Computed values

At the r²SCAN+rVV10 level, glassy As$_{23}$Te$_{16}$Se$_{61}$ (at.%) (remark: a learned potential made the glass) shows a mass density ρ$_{m}$ of 4.64 g/cm³.
At the rev-vdW-DF2 level, C$_{2}$ClNO [No. 2] shows a crystallographic density D$_{x}$ of 1.68 g/cm³ and an E$_{hull}$ (compound itself excluded from the hull) of 409 meV per atom.